DFT results

crystal  space group  theory  result
defect chalcopyrite cadmium indium telluride  -  r2SCAN+rVV10  mean Cd on-site force constant 75 N/m; mean In on-site force constant 114 N/m; mean Te on-site force constant 98 N/m
CaTi₅O₁₁  Pnma  r2SCAN meta-GGA  mean Ca on-site force constant 109 N/m; mean Ti on-site force constant 373 N/m; mean O on-site force constant 216 N/m
ordered Mg₀.₅Zn₀.₅Se  I4̄2d  r2SCAN+rVV10  mean Mg on-site force constant 102 N/m; mean Zn on-site force constant 98 N/m; mean Se on-site force constant 128 N/m
α-tungsten carbide  -  r2SCAN meta-GGA  mean W on-site force constant 526 N/m; mean C on-site force constant 291 N/m
CsCd₄As₃  P4/mmm  r2SCAN+rVV10  mean Cs on-site force constant 21 N/m; mean Cd on-site force constant 67 N/m; mean As on-site force constant 91 N/m
Ag2SO3  P21/c  r2SCAN meta-GGA  mean Ag on-site force constant 66 N/m; mean S on-site force constant 737 N/m; mean O on-site force constant 270 N/m
CsCl-type PrCd  -  r2SCAN meta-GGA  mean Pr on-site force constant 65 N/m; mean Cd on-site force constant 42 N/m
CuFeCr₄Se₄S₄  F4̄3m  r2SCAN meta-GGA  mean Cu on-site force constant 44 N/m; mean Fe on-site force constant 170 N/m; mean Cr on-site force constant 174 N/m; mean Se on-site force constant 140 N/m; mean S on-site force constant 143 N/m